Compound  Symmetry  Functional  Result
tetragonal Ba₂AgAl₄Si₃  P4̄m2, tetragonal  r²SCAN  shortest Al–Si bond length 2.62 angstrom; shortest Ag–Al bond length 2.64 angstrom; shortest Ba–Ag bond length 3.47 angstrom
triclinic Li₂AgUCl₈  P1̄, triclinic  r²SCAN+U  shortest Li–Cl bond length 2.33 angstrom; shortest Ag–Cl bond length 2.44 angstrom; shortest U–Cl bond length 2.50 angstrom
KNa2Sb  Fm-3m  r²SCAN+rVV10  shortest K–Na bond length 3.32 angstrom; shortest Na–Sb bond length 3.32 angstrom
tetragonal BaSc₄Zn₅  P4/mmm, tetragonal  r²SCAN  shortest Sc–Zn bond length 2.82 angstrom; shortest Ba–Ba distance 3.42 angstrom
orthorhombic HoPt  Pnma, orthorhombic  r²SCAN  shortest Ho–Pt bond length 2.84 angstrom
DyScSb  P4/nmm  r²SCAN+rVV10  shortest Sc–Sb bond length 3.05 angstrom; shortest Sc–Sc distance 3.05 angstrom; shortest Dy–Sb bond length 3.12 angstrom
trigonal RbMgScBr₆  P3̄1c, trigonal  r²SCAN+rVV10  shortest Sc–Br bond length 2.65 angstrom; shortest Mg–Br bond length 2.67 angstrom; shortest Rb–Br bond length 3.37 angstrom
In(IO3)2(OH)·H2O  P-1  r²SCAN+rVV10  shortest H–O bond length 0.97 angstrom; shortest I–O bond length 1.80 angstrom; shortest In–O bond length 2.11 angstrom
tetragonal FeCo₄  I4/m, tetragonal  r²SCAN  shortest Co–Co distance 2.43 angstrom; shortest Fe–Co bond length 2.43 angstrom
tetragonal germanium(II) sulfide  I4/m, tetragonal  r²SCAN+rVV10  shortest Ge–S bond length 2.38 angstrom
tetragonal Ta₃Nb₄Zn  P4/mmm, tetragonal  r²SCAN  shortest Nb–Zn bond length 2.76 angstrom; shortest Ta–Nb bond length 2.85 angstrom
cubic ScTaFeCo  F4̄3m, cubic  r²SCAN  shortest Sc–Co bond length 2.67 angstrom; shortest Sc–Fe bond length 2.67 angstrom; shortest Ta–Fe bond length 2.67 angstrom
tetragonal Ca₂Ag₃Ga₄Sn  P4̄m2, tetragonal  r²SCAN  shortest Ag–Ga bond length 2.52 angstrom; shortest Ga–Sn bond length 2.74 angstrom; shortest Ca–Ag bond length 3.27 angstrom
triclinic K₂GeVF₆  P1̄, triclinic  r²SCAN+U  shortest V–F bond length 2.08 angstrom; shortest Ge–F bond length 2.21 angstrom; shortest K–F bond length 2.70 angstrom
tetragonal Sc₅PdIn₄  P4/mmm, tetragonal  r²SCAN  shortest Sc–Pd bond length 2.83 angstrom; shortest Sc–In bond length 3.13 angstrom
tetragonal Bi₃O₂S₃  I4/mmm, tetragonal  r²SCAN+rVV10  shortest S–S distance 2.07 angstrom; shortest Bi–O bond length 2.34 angstrom; shortest Bi–S bond length 2.50 angstrom
rhombohedral SrBi₂ScO₆  R3, rhombohedral  r²SCAN  shortest Sc–O bond length 2.10 angstrom; shortest Bi–O bond length 2.24 angstrom; shortest Sr–O bond length 2.44 angstrom
trigonal Pb₂Bi₂Se₅  P3̄m1, trigonal  r²SCAN+rVV10  shortest Bi–Se bond length 2.86 angstrom; shortest Pb–Se bond length 3.04 angstrom
Ca2Pt3AlSi4  P-4m2  r²SCAN  shortest Pt–Si bond length 2.40 angstrom; shortest Al–Si bond length 2.54 angstrom; shortest Ca–Si bond length 3.12 angstrom
orthorhombic Cu₄Si  Imma, orthorhombic  r²SCAN  shortest Cu–Cu distance 2.36 angstrom; shortest Cu–Si bond length 2.47 angstrom
orthorhombic ScZrAl₂  Amm2, orthorhombic  r²SCAN  shortest Al–Al distance 2.66 angstrom; shortest Sc–Al bond length 2.91 angstrom; shortest Zr–Al bond length 2.91 angstrom
hexagonal Pd₂SnTe  P6̄m2, hexagonal  r²SCAN  shortest Pd–Sn bond length 2.75 angstrom; shortest Pd–Te bond length 2.79 angstrom
hexagonal TaMoGaC  P6̄m2, hexagonal  r²SCAN  shortest Mo–C bond length 2.11 angstrom; shortest Ta–C bond length 2.17 angstrom; shortest Mo–Ga bond length 2.76 angstrom; shortest Ta–Ga bond length 2.80 angstrom
cubic Co₂AlGe  Fm3̄m, cubic  r²SCAN  shortest Co–Al bond length 2.46 angstrom; shortest Co–Ge bond length 2.46 angstrom
orthorhombic Ni₃Ir₁₃  Amm2, orthorhombic  r²SCAN  shortest Ni–Ir bond length 2.63 angstrom; shortest Ir–Ir distance 2.64 angstrom
cubic NbFe₄Rh  F4̄3m, cubic  r²SCAN  shortest Fe–Fe distance 2.40 angstrom; shortest Fe–Rh bond length 2.82 angstrom; shortest Nb–Fe bond length 2.82 angstrom
rhombohedral NiTi₃Te₆  R3̄, rhombohedral  r²SCAN  shortest Ni–Te bond length 2.70 angstrom; shortest Ti–Te bond length 2.78 angstrom
La2IrPtZn4  Amm2  r²SCAN  shortest Ir–Zn bond length 2.62 angstrom; shortest Pt–Zn bond length 2.65 angstrom; shortest La–Ir bond length 2.79 angstrom; shortest La–Pt bond length 2.84 angstrom
triclinic LiMnBr₄  P1̄, triclinic  r²SCAN+U+rVV10  shortest Mn–Br bond length 2.47 angstrom; shortest Li–Br bond length 2.63 angstrom
orthorhombic K₂LiGeBr₅  Cmc2₁, orthorhombic  r²SCAN+rVV10  shortest Li–Br bond length 2.43 angstrom; shortest Ge–Br bond length 2.64 angstrom; shortest K–Br bond length 3.18 angstrom
BaSrAuGa  Amm2  r²SCAN  shortest Au–Ga bond length 2.61 angstrom; shortest Sr–Au bond length 3.28 angstrom; shortest Ba–Ga bond length 3.36 angstrom
cubic K₄Pa₃NpO₁₂  Im3̄m, cubic  r²SCAN  shortest Np–O bond length 2.15 angstrom; shortest Pa–O bond length 2.17 angstrom; shortest K–O bond length 3.07 angstrom